Calculated properties

compound	symmetry	theory	remark	result
MnFe3SiSe2Cl2	P3m1	r²SCAN	-	conventional cell volume (9 atoms) 182.4 Å³
PbHfO3	P4mm	PET-OMAD-S (machine-learned potential)	-	conventional cell volume 70.20 Å³; number of atoms in the cell 5; volume per atom 14.04 Å³
AgGaPd	P-6m2, #187	GGA-PBEsol	-	conventional cell volume (Z = 1) 46.37 Å³
Cd2Ti5	C2/m, #12	r²SCAN	-	conventional cell volume 250.7 Å³; number of formula units Z 2
K3SbTe3	R3m, #160	HSE	-	conventional cell volume (hexagonal axes, Z = 3) 853.7 Å³
BaSc2O4	Cmcm	r²SCAN	-	conventional cell volume 377.7 Å³; number of formula units Z 4
BaCr2O6Y	P-1, #2	PBE+U	-	conventional cell volume (20 atoms) 240.6 Å³
EuGeHgSe4	Ama2, #40	r2SCAN+rVV10	-	conventional cell volume (Z = 4) 752.1 Å³
Br3IO2Ru2	P1, #1	rVV10	doubtful: it relaxed to a cell whose proportions differ from the given one's by over 8%	conventional cell volume 176.8 Å³; number of formula units Z 1; volume per atom 22.11 Å³
MoTaW2	Cmm2, #35	GGA-PBE	-	conventional cell volume (Z = 2) 132.4 Å³
Al2AsGaSb2	Imm2, #44	DFT-LDA	-	conventional cell volume 313.7 Å³; number of atoms in the cell 12; volume per atom 26.14 Å³
Al3HfSc	C2, #5	r²SCAN	-	conventional cell volume 739.9 Å³; number of atoms in the cell 40
F3O3SeTl3	R3m, #160	SevenNet-0 (machine-learned potential)	-	conventional cell volume (hexagonal axes, 30 atoms) 545.1 Å³
CrB	Cmcm	GGA-PBEsol	-	conventional cell volume 65.27 Å³; number of formula units Z 4
Nb3Te4	P63/m	GGA-PBE	-	conventional cell volume 366.7 Å³; number of formula units Z 2
C5HBrClN3S	P2_1/c, #14	r2SCAN+rVV10	-	conventional cell volume (Z = 4) 716.6 Å³